Simulation summary

## HfW (space group No. 221)
r²SCAN results
unit-cell volume: 36.58 Å³
number of formula units Z: 1

## TaNiGe (space group No. 189)
LDA results
unit-cell volume (Z = 3): 123.3 Å³

## WS<sub>3</sub> (space group No. 129)
PBE+D3(BJ) results
unit-cell volume (8 atoms): 226.9 Å³

## TaIrCoNi (space group No. 119)
optB86b-vdW results
unit-cell volume (8 atoms): 105.8 Å³